DFT results

crystal, symmetry, system, method, remark, result
CaLaCu, "Cmcm, #63", in the CaLaNi lattice, SevenNet-l3i5 (machine-learned potential), -, lowest zone-centre optic mode frequency (negative when imaginary) 37.47 cm^-1
Mn4GaAl, Cmmm, -3.6% biaxial strain in the (001) plane, GGA-PBEsol, -, lowest zone-centre optic mode frequency (negative when imaginary) 208.3 cm^-1
CdSiPBi, "I212121, #24", -, MACE-MPA-0 (machine-learned potential), doubtful: it relaxed to a cell whose proportions differ from the given one's by over 8%, lowest zone-centre optic mode frequency (negative when imaginary) 36.68 cm^-1
HfPtPdCu, I-4m2, "+2.4% biaxial strain in the (001) plane, other dimensions held", MACE-MPA-0 (machine-learned potential), -, lowest zone-centre optic mode frequency (negative when imaginary) 98.39 cm^-1
YScCu2, "Fm-3m, #225", -, vdW-DF3-opt2, -, lowest zone-centre optic mode frequency (negative when imaginary) 82.78 cm^-1
AgCuIn2Te4, I-4, at 2 GPa, HSE06 hybrid DFT, -, lowest zone-centre optic mode frequency (negative when imaginary) 37.49 cm^-1
MoGe2C3, "P3m1, #156", -, r2SCAN meta-GGA, -, lowest zone-centre optic mode frequency (negative when imaginary) 101.3 cm^-1
SrAgLiGe2, I-4m2, on the lattice of SrAgCuGe2, GGA-PBEsol, -, lowest zone-centre optic mode frequency (negative when imaginary) 78.39 cm^-1
Sc6WO12, R-3, -, r2SCAN meta-GGA, -, lowest zone-centre optic mode frequency (negative when imaginary) 135.1 cm^-1
SrLiIn4Pd2, "Immm, #71", -, r2SCAN meta-GGA, -, lowest zone-centre optic mode frequency (negative when imaginary) 73.75 cm^-1
Cd5OSe4, "I-4m2, #119", -, r2SCAN meta-GGA, -, lowest zone-centre optic mode frequency (negative when imaginary) 30.52 cm^-1
pentafluorophosphorane, "P63/mmc, #194", -, rVV10, -, lowest zone-centre optic mode frequency (negative when imaginary) 37.00 cm^-1
Ti3AlC, Pm-3m, "+2.4% biaxial strain in the (001) plane, other dimensions held", PET-MAD-S 1.6 (machine-learned potential), -, lowest zone-centre optic mode frequency (negative when imaginary) 221.5 cm^-1
Au4Pb, "I4/m, #87", -, GGA-PBEsol, -, lowest zone-centre optic mode frequency (negative when imaginary) 24.53 cm^-1
Cs2Cd2SnTe4, "C2/m, #12", -, PET-MAD-S 1.6 (machine-learned potential), -, lowest zone-centre optic mode frequency (negative when imaginary) 23.90 cm^-1
Ba2OsBiO6, "R-3, #148", at 1.5 gigapascals, HSE06 hybrid DFT, not the ground state, lowest zone-centre optic mode frequency (negative when imaginary) 34.79 cm^-1
Ag2GeTe2S, "Cmc21, #36", at 1 gigapascals, GGA-PBEsol, -, lowest zone-centre optic mode frequency (negative when imaginary) 22.86 cm^-1
Rb2CaMgF6, "Fm-3m, #225", -, DFT-LDA, -, lowest zone-centre optic mode frequency (negative when imaginary) 73.21 cm^-1
VAu7, Fm-3m, on the lattice of VRh7, PET-OMat-S (machine-learned potential), -, lowest zone-centre optic mode frequency (negative when imaginary) 66.00 cm^-1
lanthanum lutetium oxide, "Pnma, #62", +1% uniaxial strain parallel to [100], r2SCAN meta-GGA, -, lowest zone-centre optic mode frequency (negative when imaginary) 75.74 cm^-1; direction-averaged optical dielectric constant 4.356; zero-frequency electronic refractive index (directional average) 2.087
NiSi2, Fm-3m, "+3% uniaxial strain along [110], other dimensions held", GGA-PBEsol, -, lowest zone-centre optic mode frequency (negative when imaginary) 277.0 cm^-1; electron-phonon interaction constant lambda 0.289; electron MFP at 300 K 12.48 nm
VRhSb, "F-43m, #216", at 2.5 gigapascals, r2SCAN meta-GGA, -, lowest zone-centre optic mode frequency (negative when imaginary) 206.4 cm^-1
ZrAuGe2, "P4/nmm, #129", in the ZrCuGe2 lattice, HSE06 hybrid DFT, -, lowest zone-centre optic mode frequency (negative when imaginary) 32.66 cm^-1
CoPt2Ni, "P2/m, #10", (001) in-plane biaxial strain of +1.2%, r2SCAN meta-GGA, -, lowest zone-centre optic mode frequency (negative when imaginary) 81.70 cm^-1
URuSb2, P4/nmm, -, GGA-PBEsol, -, lowest zone-centre optic mode frequency (negative when imaginary) 65.83 cm^-1
Hf2ZrCN2, "P3m1, #156", -, SevenNet-l3i5 (machine-learned potential), -, lowest zone-centre optic mode frequency (negative when imaginary) 88.43 cm^-1
Hf5ZrO3, P31m, -, PET-OMat-S (machine-learned potential), -, lowest zone-centre optic mode frequency (negative when imaginary) 80.21 cm^-1
InPO4, Cmmm, +3.6% shear strain between [010] and [100], SevenNet-l3i5 (machine-learned potential), -, lowest zone-centre optic mode frequency (negative when imaginary) -110.1 cm^-1
Mn2InGe, "P4/mmm, #123", -, GGA-PBEsol, -, lowest zone-centre optic mode frequency (negative when imaginary) 85.58 cm^-1
W2MoS6, "Cm, #8", -, GFN1-xTB (tight binding), doubtful: it relaxed to a cell whose proportions differ from the given one's by over 8%, lowest zone-centre optic mode frequency (negative when imaginary) 94.37 cm^-1
RhNi2Mg3, P4/mmm, -, HSE06 hybrid DFT, -, lowest zone-centre optic mode frequency (negative when imaginary) 116.1 cm^-1
ZrTiIr6, "P4/mmm, #123", -, GGA-PBEsol, -, lowest zone-centre optic mode frequency (negative when imaginary) 121.9 cm^-1; phonon-limited basal-plane resistivity at 300 K 13.93 μΩ-cm; phonon-induced electrical resistivity in the c direction at 300 K 12.47 μΩ-cm; electron-phonon interaction constant lambda 0.430; electron MFP at 300 K 7.871 nm